DFT results

At the r²SCAN+rVV10 level, As2 Cd1 Mg1 Zn1 (I4_1/acd, #142) shows a formation energy of -0.4 eV/atom.
According to r²SCAN, CuNO3 (R-3c) (remark: without LO-TO splitting) has a top zone-centre optical mode of 1275 cm⁻¹.
At the r²SCAN level, Pt9 Ti1 Zn2 (P4/mmm, #123) shows a N(EF) including spin-orbit coupling of 0.78 per eV per atom and an atomization energy per atom with SOC of 5.05 eV/atom.
According to HSE06+SOC, electron carriers in As2 Cd2 Sr1 (P-3m1, #164) has a maximum PF/τ at 300 K with a Seebeck coefficient of at least 100 μV/K in magnitude of 1.3 ×10¹⁰ W/(m K² s), a maximum PF/τ at 600 K with a Seebeck coefficient of at least 100 μV/K in magnitude of 11 ×10¹⁰ W/(m K² s) and a maximum PF/τ at 900 K with a Seebeck coefficient of at least 100 μV/K in magnitude of 21 ×10¹⁰ W/(m K² s).
At the GGA-PBEsol level, Hf1 Ti1 Zr6 (Cmmm, #65) (remark: without LO-TO splitting) shows a top zone-centre optical mode of 193 cm⁻¹.
According to r²SCAN, As6 O24 Sr1 Zr4 (R-3, #148) has a valence-band Fröhlich constant of 19.0 and a ⟨ħω_LO⟩ of 57 meV.
According to HSE, RbCa3ZnPAs2 (Pmm2) has a calculated energy gap of 0.8 eV.
According to HSE, Cu2 Mg1 S2 Se2 Si1 (C2, #5) has a calculated minimum direct band gap of 2.49 eV and a bandgap calculated with spin–orbit coupling (SOC) of 2.48 eV.
According to r²SCAN, a (1 0 1)-oriented surface of S1 Zr1 (I4_1md, #109) (terminated by a half-occupied layer of S over S and Zr) has a workfunction of 4.9 eV.
At the r²SCAN+rVV10 shifted to the HSE06 gap level, C26H18N8O6 (P-1) shows a direct-transition absorption onset at α = 10 × 10⁴ cm⁻¹ of 1.79 eV and an ideal solar conversion efficiency of a 0.5 micron thick PV cell without phonon-assisted absorption of 16.7 %.
At the HSE level, Cd2 Hg1 S3 (I4/mmm, #139) shows a density of states within about 0.2 eV of the Fermi energy of 0.054 states/eV per atom.
At the DD-RSH-CAM level, a tellurium antisite on the cadmium site (TeCd) in Be1 Cd1 Te2 (I-42d, #122) shows a (2+/1+) double donor level above the valence band of 0.21 eV, a (2+/1+) double donor level below the conduction band of 2.80 eV, a (1+/0) donor level above the valence band of 0.65 eV, a (1+/0) donor level below the conduction band of 2.36 eV, a (0/1-) acceptor level above the valence band of 1.73 eV and a (0/1-) acceptor level below the conduction band of 1.28 eV.
At the r²SCAN+rVV10 level, the 119Sn Mössbauer spectrum of RbSnSb (R3m) shows a Sn isomer shift relative to CaSnO3 or SnO2 of 2.39 mm/s, a quadrupole splitting ΔEQ of Sn of 1.28 mm/s, an electric field gradient Vzz at Sn of -15.5 ×10²¹ V/m² and an asymmetry parameter η of the Sn EFG tensor of 0.00.
At the r²SCAN level, LaPt2SnP (P4/nmm) shows a first-neighbor distance r(Pt–P) of 2.43 angstrom, a first-neighbor distance r(Pt–Sn) of 2.66 angstrom and a first-neighbor distance r(La–P) of 3.25 angstrom.
According to r²SCAN+U, CdCl2-type NiO2 has a shear modulus G of 44 GPa and a Young's modulus of 108 GPa.
At the r²SCAN+rVV10 level, C6H8O4 (P-1) shows a C11 of 22.9 GPa, a C12 of 9.1 GPa, a C13 of 6.8 GPa, a C22 of 40.9 GPa, a C23 of 15.7 GPa and a C33 of 28.4 GPa.
According to HSE, At1 Ca1 H1 O1 (C2/m, #12) has a calculated minimum direct band gap of 3.65 eV, a bandgap calculated with spin–orbit coupling (SOC) of 2.85 eV and a calculated smallest direct gap including spin–orbit coupling (SOC) of 2.97 eV.
According to r²SCAN, Ag3 Br8 Pd1 (R-3m, #166) has a mean Ag spin magnetic moment including the spin polarization it induces of 0.22 μ_B.
According to r²SCAN, C4 Ti3 W1 (I4/mmm, #139) has a formation energy of -0.8 eV/atom.
At the r²SCAN level, the (100) surface of Bi3Cu4ScW8O32 (P-1) shows a specific surface energy of 0.5 J m-2.
At the r²SCAN level, C1 Fe2 Ge2 La1 Sc1 (Cm, #8) shows a plasma frequency of 1.04 eV, a square root of the mean-square Fermi velocity of 1.82 ×10⁵ m/s, a ρ0 × λ of 90.2 ×10⁻¹⁶ Ω m², a lowest plasma frequency ωp of 0.99 eV, a maximum plasma frequency of 1.08 eV and a resistivity × MFP along the best axis of 86.1 ×10⁻¹⁶ Ω m².
At the r²SCAN+U level, Cu1 Fe2 O24 P6 Ti3 (P1, #1) shows a calculated minimum direct band gap of 1.09 eV.
At the r²SCAN level, Ir1 Mn1 Ti2 (P4/mmm, #123) shows a plasma frequency of 2.68 eV, a square root of the mean-square Fermi velocity of 4.94 ×10⁵ m/s, a ρ0 × λ of 37.9 ×10⁻¹⁶ Ω m², a lowest plasma frequency ωp of 2.47 eV, a maximum plasma frequency of 2.78 eV and a resistivity × MFP along the best axis of 36.1 ×10⁻¹⁶ Ω m².
According to r²SCAN+rVV10, Na2CdUTe4 (P2/m) has an electron DOS mass mde of 6.8 m0, an effective conduction band density of states (300 K) of 4.4e+20 per cm³, a ΔE to next CB (same spin) of 0.09 eV, a mh* of 2.6 m0, a density of states effective mass of holes of 4.1 m0 and an effective valence band density of states (300 K) of 2.1e+20 per cm³.